DFT results

- Li2WO4-IV (C2/c): DFT-PBEsol energy of formation -2.29 eV per atom [observed: Li2WO4 (trigonal, R-3): formation enthalpy = -1604 kJ/mol]
- Nb3Al2 (P4/mbm): PET-MAD-S 1.6 (machine-learned potential) bulk modulus 146 GPa
- IrMgSr2O6 (I4/m, no. 87): DFT-r2SCAN mean phonon frequency (Sr) 124 cm-1, mean phonon frequency (Mg) 339 cm-1, mean phonon frequency (Ir) 209 cm-1, mean phonon frequency (O) 415 cm-1
- Ir5Sc2Sb (Pbam, no. 55): DFT-r2SCAN mean Bader charge (Sc) 1.64 e, mean Bader charge (Ir) -0.75 e, mean Bader charge (Sb) 0.48 e
- Ti4Ge3Si (P21/m): DFT-r2SCAN unscreened plasma energy of free electrons 2.16 eV, least unscreened plasma energy over polarisations 2.08 eV, lowest plasmon 18.55 eV, sunlight absorbed by an opaque piece 46 %, daylight through a 10 nm film 28 %, width of hyperbolic range 0.00 eV
- CaO2 (I4/mmm), (001) surface, ending in O over Ca, from the bulk band edges: DFT-r2SCAN surface ionization energy 5.65 eV
- NaAcTiO4 (P4/nmm): DFT-r2SCAN mean Bader basin volume (Na) 9.1 Å³, mean Bader basin volume (Ac) 20.1 Å³, mean Bader basin volume (Ti) 7.3 Å³, mean Bader basin volume (O) 15.1 Å³
- Ag2Cu2TiS4 (I-42m): r2SCAN+SOC undoped Seebeck coefficient (900 K) 193 μV/K
- CTe2 (P42/mnm, no. 136): PBEsol+D3(BJ) volume 29.0 Å³ per atom
- Zr3Ca2O8 (C2/m, no. 12): DFT-r2SCAN rms displacement at 298 K (O, a) 0.082 Å, rms displacement at 298 K (O, b) 0.081 Å, rms displacement at 298 K (O, c) 0.082 Å
- ZrCu2Te3 (C2/m, no. 12), conduction electrons: HSE06+SOC Seebeck coefficient at 900 K (doping 1e+18 per cm³) 10 μV/K, Seebeck coefficient at 900 K (doping 1e+19 per cm³) -40 μV/K, Seebeck coefficient at 900 K (doping 1e+20 per cm³) -195 μV/K, Seebeck coefficient at 900 K (doping 1e+21 per cm³) -65 μV/K
- RbKPaO4 (I4mm): DFT-HSE06 computed least direct gap 1.03 eV